Crystal & Symmetry & Functional & Result \\
\hline
Hf3Zr3PtBi2 & P-62m & r2SCAN & closest Hf–Pt contact distance 2.68 angstrom; closest Hf–Bi contact distance 3.04 angstrom; closest Zr–Bi contact distance 3.05 angstrom \\
ordered Ge0.75Si0.25Te & No. 31 & r2SCAN+rVV10 & closest Si–Te contact distance 2.69 angstrom; closest Ge–Te contact distance 2.76 angstrom \\
Tl2NiCl5 & No. 123 & r2SCAN+U+rVV10 & closest Ni–Cl contact distance 2.25 angstrom; closest Tl–Cl contact distance 3.32 angstrom \\
MnRu3 & P63/mmc & r2SCAN & closest Mn–Ru contact distance 2.65 angstrom \\
C4H8CuN4O8 & No. 15 & r2SCAN+rVV10 & closest O–H contact distance 0.99 angstrom; closest C–H contact distance 1.08 angstrom; closest O–N contact distance 1.23 angstrom; closest C–N contact distance 1.33 angstrom; closest Cu–N contact distance 2.00 angstrom \\
C17H15N3O3 & No. 9 & r2SCAN+rVV10 & closest C–H contact distance 1.08 angstrom; closest O–N contact distance 1.22 angstrom; closest C–O contact distance 1.23 angstrom; closest C–N contact distance 1.29 angstrom; N–N nearest-neighbor distance 1.36 angstrom; C–C nearest-neighbor distance 1.38 angstrom \\
cadmium(II) sulfide & No. 160 & r2SCAN+rVV10 & closest Cd–S contact distance 2.53 angstrom \\
KSrFe2I8 & No. 1 & r2SCAN+U+rVV10 & closest Fe–I contact distance 2.62 angstrom; closest Sr–I contact distance 3.25 angstrom; closest K–I contact distance 3.51 angstrom \\